Simulation summary

cubic perovskite CrLaO3; r2SCAN+U shifted to the HSE06 gap; refractive index in the long-wavelength limit 2.22; ε_∞ 4.94; n(589 nm) 2.28; Abbe number V_d 31; direct optical absorption onset E_onset at 1 μm⁻¹ 4.70 eV; theoretical excess of the optical onset over the energy gap 1.22 eV
monoclinic Ru2CrSr6O12 (No. 12); r2SCAN+U; D_calc 5.67 g/cm^3
orthorhombic ordered K0.2Na0.8I (No. 71); r2SCAN with spin–orbit coupling; valence-band spin splitting Δ_v 0.00 meV; spin-splitting parameter α of the valence band 0.00 eV Å; conduction-band spin splitting 0.00 meV; conduction-band spin-splitting constant α 0.00 eV Å
trigonal ordered CdSe0.5Te0.5 (No. 156); r2SCAN+SOC; theoretical band-gap energy 0.41 eV
trigonal BaGeTeO6 (No. 149); r²SCAN; abs(C_Q) for Ge 3.99 MHz; highest NQR transition frequency for Ge 0.664 MHz; main component V_zz of the EFG tensor at Te 2.40 ×10²¹ V/m²; electric field gradient asymmetry η at the tellurium nucleus 0.00; main component V_zz of the EFG tensor at O 10.1 ×10²¹ V/m²; electric field gradient asymmetry η at the oxygen nucleus 0.79
YSc3Ni4 (R-3m); r²SCAN; volume-normalized absorption cross section of a small nanosphere in water (400–700 nm) 22 μm²/μm³; volume-normalized absorption cross section of a small nanosphere in water (700–1350 nm) 7.6 μm²/μm³
FeTe6O13 (P-1); HSE06; maximum magnitude of the atomic-sphere moment μ(Fe) 3.49 μ_B
Pb19.7Ga17.1Te6O57.3 glass; r2SCAN+rVV10 (remark: a learned potential made the glass); harmonic phonon specific heat at 500 K 0.328 J/(g K); harmonic phonon specific heat at 600 K 0.337 J/(g K)
rhombohedral GaAuSeTe (No. 160); rVV10; DOS near E_F (about ±0.2 eV) 0.644 states/eV per atom
monoclinic MoSr3O6 (No. 14), p-type transport; r2SCAN with spin–orbit coupling (remark: The holes are so heavy that they may hop rather than move in bands, which the calculation assumes); thermoelectric power (TEP) at 600 K with doping of 1e+18 per cubic centimetre 815 μV K⁻¹; thermoelectric power (TEP) at 600 K with doping of 1e+19 per cubic centimetre 616 μV K⁻¹; thermoelectric power (TEP) at 600 K with doping of 1e+20 per cubic centimetre 418 μV K⁻¹; thermoelectric power (TEP) at 600 K with doping of 1e+21 per cubic centimetre 217 μV K⁻¹
LiZrRuSb (F-43m); r²SCAN; hull distance 28 meV atom⁻¹; cohesive energy 4.73 eV atom⁻¹; D_calc 8.05 g/cm^3; formation energy per atom including spin-orbit coupling -0.698 eV atom⁻¹
PtTeS/MoO3 bilayer; r2SCAN+rVV10 (remark: unreliable, as it has next to no gap); interlayer adhesion energy 9.54 meV/Å^2; van der Waals gap 2.95 Å; dipole-induced potential step at the interface -0.322 eV
monoclinic UNaRb2S4 (No. 10); r2SCAN+rVV10 shifted to the HSE06 gap; principal refractive index at 589 nm (axis inclined 52° to c) 2.08; refractive index along the b axis at 589 nm 2.30; refractive index n at 34° from [100] (λ = 589 nm) 2.39
pyrite-type RuO2 (110) surface, terminated by O over Ru2O2; r²SCAN; mean in-plane tensile surface stress -0.3 N/m
Hf5NbAu2 (P-4m2); r²SCAN; ΔE_f -0.29 eV atom⁻¹
rhombohedral AlScO3 (No. 148); r²SCAN; abs(C_Q) for Al 1.76 MHz; highest NQR transition frequency for Al 0.528 MHz; main component V_zz of the EFG tensor at O -2.73 ×10²¹ V/m²; electric field gradient asymmetry η at the oxygen nucleus 0.85; abs(C_Q) for O 1.69 MHz; highest NQR transition frequency for O 0.458 MHz
hexagonal Rh5Mg (No. 189), under biaxial strain of +2% in the (0001) plane; MACE-MPA-0 (machine-learned potential) (remark: without LO-TO splitting); highest optical phonon frequency at Γ 270 cm-1
tetragonal Si2CGe (No. 122), under biaxial strain of -2.25% in the (001) plane; HSE06; theoretical minimum direct energy gap 1.330 eV
triclinic La3Ba4F17 (No. 1), Y on the Ba site, 1a (0.43, 0.84, 0.7); r2SCAN with HSE06 band edges; unpaired-spin count for q = +1 0.00; unpaired-spin count for q = 0 1
monoclinic RuSe2 (No. 12); r2SCAN+rVV10; wavelength of the dip in reflectivity 390 nm; reflectance at the dip 44 %
monoclinic Au4Ba3P2 (No. 12); HSE06; theoretical band-gap energy 0.00 eV
Eu3MgTa2O9 (P-3m1); r²SCAN; ΔE_f -3.26 eV atom⁻¹
ZnVCrO4 (I41/a), random alloy; r2SCAN+U; ΔE_f -2.29 eV atom⁻¹
monoclinic ordered Cs1.5Rb0.5PbGe (No. 5); r²SCAN; magnetic moment 0.00 μB/atom